First-principles data

r2SCAN meta-GGA run on Rb3HoO3 [C2/m, no. 12] finished: unit-cell volume (Z = 4) = 662.5 Å³
DFT (PBE) run on Sr2HfSnO6 [P4/m, no. 83] finished: unit-cell volume (Z = 1) = 138.8 Å³
SCAN run on Sr2PtP [Amm2, no. 38] finished: unit-cell volume = 209.1 Å³, number of formula units Z = 2, volume per atom = 26.14 Å³
DFT (PBE) run on Ba2Sb [Pnma, no. 62] finished: unit-cell volume = 519.7 Å³, number of atoms in the cell = 12, volume per atom = 43.31 Å³